Simulation summary

We ran DFT (r2SCAN) on Hf6N5 (space group C2/m) and found that its cell volume (22 atoms) is 277.2 Å³.
When CaInVCl6 (space group P312) is calculated with r²SCAN+U+rVV10, the cell volume is 257.1 Å³, the number of atoms in the cell is 9 and the volume per atom is 28.57 Å³.